DFT-PBEsol predicts that Li2AlIrO4 (space group P2/m, monoclinic) (remark: without LO-TO splitting) has a highest phonon wavenumber at q = 0 (without LO–TO splitting) of 606 cm-1.

DFT-HSE06 predicts that Bi2Pd3O8 (space group C2/m, monoclinic) has a calculated direct band gap of 1.55 eV.

DFT-r2SCAN gives YMgSi (space group Pnma, orthorhombic) a magnetic polarization J of 0.086 T and a spin polarisation P(EF) of 15 %.

a dielectric-dependent hybrid + SOC gives the β-Ga1.75In0.25O3–β-AlGaO3 heterointerface, pseudomorphic on β-Ga2O3(010) a conduction-band edge of β-AlGaO3 above that of β-Ga1.75In0.25O3 of 1.29 eV, a calculated band gap of β-Ga1.75In0.25O3 of 4.85 eV and a calculated band gap of β-AlGaO3 of 6.12 eV.

DFT-r2SCAN gives Ni5Zn (space group Pmmn, orthorhombic) a magnetization M of 0.5 μ_B/atom.

DFT-r2SCAN gives Sr2AgGa4Sn3 (space group P-4m2) a perceptual lightness L* of 81, a CIELAB red-green coordinate a* of 2, a b* value of 1 and a C*ab of 2.

DFT-r2SCAN gives BaCaSi (space group Pnma, orthorhombic) (at T = 600 K) a single-grain lattice thermal conductivity κl (a axis, 100 nm grain) of 0.70 W/mK, a lattice contribution to the thermal conductivity along b within one grain of size 100 nm of 0.90 W/mK and a κL along c in a single 100 nm grain of 0.81 W/mK.

r²SCAN+rVV10 shifted to the HSE06 gap gives TcHICl6 (space group P1, triclinic) a refractive index n at 48° from [100] (λ = 589 nm) of 1.99, a RI at 589 nm (vibration direction 18° from b) of 2.02 and a n (E ∥ c, λ = 589 nm) of 2.57.

DFT-PBEsol predicts that In7P4Sb3 (space group R3m) has a stiffness matrix element C44 of 21.77 GPa, a Hill-averaged Poisson ratio of 0.294, a Vickers hardness (empirical model) of 3.828 GPa, a speed of sound (longitudinal, polycrystalline) of 4.067 km s⁻¹, a speed of sound (shear waves, polycrystal) of 2.196 km s⁻¹ and a θD from the mean sound velocity of 237.1 K.

DFT-HSE06 predicts that LiScNiSi (space group F-43m, cubic) (remark: doubtful: it includes the strain energy of another functional's geometry) has a formation energy per atom of -0.7 eV atom⁻¹.

DD-RSH-CAM predicts that interstitial H in ordered Cd0.8Zn0.2Te (space group R3m, rhombohedral) has a (1-/1+) CTL above the VBM of 1.28 eV and a (1-/1+) CTL below the CBM of 0.70 eV.

DFT-r2SCAN gives V3Mo2Al (space group P4/mmm, tetragonal) a magnetization M of 0.0 μ_B/atom.

r²SCAN+U predicts that KAg2UCl8 (space group P-1) has a formation energy per atom of -1.5 eV atom⁻¹.

DFT-r2SCAN predicts that the (130) surface of Ti3AlO (space group Cmcm) has a surface formation energy of 1.8 J/m².

r²SCAN+rVV10 gives P42/mbc PdSe(001) on P4/nmm CaHI(001), fit 2 a W_sep of 0.213 J/m², a smallest cross-interface atomic separation of 2.76 Å and an interface dipole of 0.931 eV.

DFT-r2SCAN predicts that Cu2ZrSe2S (space group C2/m) has a formation energy relative to the convex hull of 17 meV/atom, an energy of cohesion of 4.51 eV atom⁻¹ and a crystal density of 5.64 g/cm^3.

DFT-HSE06 gives interstitial W in Dy2O3 (space group Ia-3, cubic) (remark: further charges may be stable) a luminescence band width at 300 K for capture of a hole by the defect with charge +2 of 0.61 eV.

DFT-r2SCAN predicts that CaRhIrGa2 (space group I-4m2, tetragonal) has an unscreened Drude plasma frequency ħω_p of 2.92 eV, a minimum Drude plasma frequency over polarization directions of 2.20 eV, a lowest plasmon energy of 13.66 eV, a quasi-static Q_LSPR (−ε1/ε2) at 633 nm of 0.12, a solar absorptance αs (opaque) of 42 % and a luminous transmittance T_lum for a 10 nm thin film of 26 %.

DFT-HSE06 gives N substituting for O in Li2W2O7 (space group P-1, triclinic) (lattice site 2i, frac. coords [0.05, 0.11, 0.63]) a (2+/3+) CTL above the VBM of 0.62 eV, a (2+/3+) CTL below the CBM of 4.50 eV, a (1+/2+) CTL above the VBM of 1.34 eV, a (1+/2+) CTL below the CBM of 3.77 eV, a (0/1+) CTL above the VBM of 1.74 eV and a (0/1+) CTL below the CBM of 3.37 eV.

DFT-PBEsol predicts that Ga3AuO6 (space group P-1, triclinic) (using the Sc3AuO6 cell parameters) has a calculated lowest direct band-gap energy E_dir of 1.480 eV.

r²SCAN+U gives Bi4Mn6O19 (space group I23, cubic) a d(log moment)/d(log volume) of 0.44 and a B of 128 GPa.

DD-RSH-CAM gives a H vacancy in BaCl2·H2O (space group Pnma, orthorhombic) (Wyckoff 4c, x = 0.08, y = 0.25, z = 0.66) a (0/1+) CTL above the VBM of 2.59 eV, a (0/1+) CTL below the CBM of 6.04 eV, a (1-/0) CTL above the VBM of 3.40 eV and a (1-/0) CTL below the CBM of 5.23 eV.

DFT-r2SCAN gives a statistically disordered mixed crystal of Zr5Ge1.5Pt1.5 (space group P6_3/mcm, hexagonal) a formation energy per atom of -0.8 eV atom⁻¹.

r²SCAN shifted to the HSE06 gap gives Cs3Sn2(SO4)2Cl3 (space group C2/m, monoclinic) a photon energy hν at the 1 per micron onset of direct absorption of 4.37 eV, a calculated energy difference ΔE (absorption onset minus band gap) of 0.39 eV, a photon energy hν at the 10 per micron onset of direct absorption of 4.75 eV, an α at 589 nm (direct transitions only) of 0.00 per μm and a theoretical maximum power conversion efficiency of a 0.5 μm thick solar cell from direct absorption of 0.0 %.

r²SCAN+rVV10 gives amorphous As18Se43S39 (remark: a learned potential made the glass) a mass per unit volume of 3.472 g/cm^3, a modulus of elasticity of 13.064 GPa, a ⟨CN⟩ of 2.180, an average bond length d_avg of 2.288 Å and an E_form of 0.044 eV atom⁻¹.

r²SCAN + SOC predicts that n-type carriers in full-Heusler YPd2Bi (remark: The undoped crystal's own electrons and holes change the coefficient by 10 μV/K or more up to 10²¹ per cm³ at 300 K, up to 10²¹ at 600 K and up to 10²¹ at 900 K, and the second set's often at heavier doping and lower temperature too. Those values, of which some even have their sign reversed, hang on the overlap, and on giving electrons and holes the same relaxation time. HSE06 gives these bands no gap) has a Seebeck coefficient at 300 K and a carrier concentration of 1e+18 cm⁻³ of 4 uV/K, a Seebeck coefficient at 300 K and a carrier concentration of 1e+19 cm⁻³ of 4 uV/K, a Seebeck coefficient at 300 K and a carrier concentration of 1e+20 cm⁻³ of 2 uV/K and a Seebeck coefficient at 300 K and a carrier concentration of 1e+21 cm⁻³ of -10 uV/K.

DFT-r2SCAN predicts that Sr2Au3ZnGe4 (space group P-4m2) has a density of states at the Fermi level of 0.33 per eV per atom.

r²SCAN + SOC predicts that holes in Sr2CaP2 (space group Cmc21) has a max. power factor/τ (T = 300 K) of 6.9 ×10¹⁰ W/(m K² s), a max. power factor/τ (T = 600 K) of 15 ×10¹⁰ W/(m K² s) and a max. power factor/τ (T = 900 K) of 20 ×10¹⁰ W/(m K² s).

PBE0 predicts that an O interstitial next to an O interstitial in cubic Y2O3 has an E_bind (O_{i}• + O_{i}• -> (O_{i}-O_{i})••, energy released on pairing) of -0.21 eV, an E_bind (O_{i}× + O_{i}• -> (O_{i}-O_{i})•, energy released on pairing) of 0.19 eV, an E_bind (O_{i}× + O_{i}× -> (O_{i}-O_{i})×, energy released on pairing) of 0.09 eV and an E_bind (O_{i}′′ + O_{i}× -> (O_{i}-O_{i})′′, energy released on pairing) of 0.35 eV.

r²SCAN+rVV10 gives a Pb2TeO5(100) slab (space group C2/c, monoclinic) a surface IP of 6.0 eV.

DFT-r2SCAN gives LaYMg6 (space group R-3m, rhombohedral) a formation energy per atom of -0.1 eV atom⁻¹.

BEEF-vdW gives Cu2Pb3GeAs6 (space group P1, triclinic) (remark: doubtful: it includes the strain energy of another functional's geometry) a formation energy per atom of 0.1 eV atom⁻¹.